crystal	space group	method	mean atomic volume [Å^3/atom]
Ti3In	Pmmn	DFT-PBEsol	17.5
BeHgGe2As4	I-4	DFT-r2SCAN	22.5